Simulation summary

MACE-MPA-0+D3(BJ) (machine-learned potential) gives Y₂Ag₂S₂TeSe in P1, No. 1 a unit cell volume (8 atoms) of 187.8 Å³ and a volume per atom of 23.47 Å³.

DFT (r2SCAN) gives Cr₂S₃ in R3̄c, No. 167 a volume of the conventional unit cell (hexagonal axes) of 513.3 Å³ and a number of atoms in the cell of 30.

TM gives YNiAg in Pmma, No. 51 a conventional cell volume of 116.2 Å³, a number of formula units Z of 2 and a volume per atom of 19.37 Å³.

rev-vdW-DF2 predicts that δ-Pd2Al3 in P-3m1 has a unit cell volume (5 atoms) of 80.20 Å³ and a volume per atom of 16.04 Å³.